DFT results

RaPdF6 [#166] by r2SCAN with spin–orbit coupling -> r2SCAN+SOC band gap 2.56 eV
awaruite (FeNi3), dilute Rh solute by r2SCAN (remark: it replaces Ni) -> solution energy E_sol at solute saturation 0.08 eV, volume change 4.5 Å³ per solute atom, μ_solute 0.7 Bohr magnetons
NbCrMnGa [F-43m] by r2SCAN -> mean Nb Bader volume 15.0 Å³, mean Cr Bader volume 12.2 Å³, mean Mn Bader volume 13.3 Å³, mean Ga Bader volume 14.7 Å³
Mg3Ti2TaN6 [C2/m] by r2SCAN -> ε_2 at 0.5 eV excluding the intraband (Drude) term 1.0, ε_2 at 0.75 eV excluding the intraband (Drude) term 0.47, ε_2 at 1 eV excluding the intraband (Drude) term 0.38, ε_2 at 1.25 eV excluding the intraband (Drude) term 0.32, ε_2 at 1.5 eV excluding the intraband (Drude) term 0.21, ε_2 at 2 eV excluding the intraband (Drude) term 0.30
Rb3NiO2 [P42/mnm], spins alternating (001) planes by MS-B86bl -> maximum local spin moment 0.826 Bohr magnetons
TmMnSi [#62] by r2SCAN (remark: 4f moments left out) -> maximum on-site magnetic moment 3.53 Bohr magnetons, saturation magnetization 0.00 T, modulus of the electron spin polarization P(E_F) 0.00 %, energy by which FM order is favored over the best competing order -130 meV per magnetic atom
Mn4P6ON12 [#217] by HSE06 -> calculated bandgap 4.30 eV
KLuS2(10-14)/KrF2(112) heterostructure by r2SCAN+rVV10 with HSE06 band edges -> E_v(film) - E_v(substrate) 2.37 eV, E_c(film) - E_c(substrate) 1.01 eV
Y4Pd2ZnGa [R-3m], on the lattice of Y4Cu2ZnGa by r2SCAN -> DOS within ~0.2 eV of E_F 0.591 states/eV per atom, Voigt–Reuss–Hill shear modulus 31.31 GPa, Hill Young's modulus E_H 83.68 GPa, elastic modulus C11 130.7 GPa, elastic modulus C12 64.70 GPa, elastic modulus C13 61.18 GPa
half-Heusler TiPtSn [#216], holes by r2SCAN with spin–orbit coupling (remark: The undoped crystal's own electrons and holes change the coefficient by 10 μV/K or more up to 10¹⁸ per cm³ at 600 K and up to 10¹⁹ at 900 K, and the second set's often at heavier doping and lower temperature too. Those values hang on the gap, and on giving electrons and holes the same relaxation time) -> Seebeck coefficient (1e+18 cm⁻³ doping, 600 K) 689 μV/K, Seebeck coefficient (1e+19 cm⁻³ doping, 600 K) 503 μV/K, Seebeck coefficient (1e+20 cm⁻³ doping, 600 K) 308 μV/K, Seebeck coefficient (1e+21 cm⁻³ doping, 600 K) 134 μV/K
Sc4PS3 [#65] by r2SCAN -> ε_2 at 3 eV excluding the intraband (Drude) term 3.5, ε_2 at 5 eV excluding the intraband (Drude) term 6.5
W3S5Se [#156] by HSE06+D3(BJ) -> calculated bandgap 1.23 eV
Na2Li2TiO4 [C2/m], on the lattice of Na2Li2HfO4 by r2SCAN -> nearest-neighbor distance averaged over all atoms 2.024 Å, mean distance d_avg of the 6 nearest atoms from the Ti site 2.037 Å
La3NTe3 [C2/m], O substituting for N, 1 in 4 by r2SCAN+D3(BJ)-ATM -> substitution energy -2.48 eV
NaFe3Al6Si6O21(BO3)3F [R3m] by r2SCAN+U -> B_0 131 GPa
Hf4CoNi [#97] by r2SCAN with spin–orbit coupling -> m_L(Hf) with spins along the c direction 0.000 Bohr magnetons, m_L(Co) with spins along the c direction 0.060 Bohr magnetons, m_L(Ni) with spins along the c direction 0.016 Bohr magnetons, orbital contribution to the Hf magnetic moment with spins oriented along the a axis -0.003 Bohr magnetons, orbital contribution to the Ni magnetic moment with spins oriented along the a axis 0.007 Bohr magnetons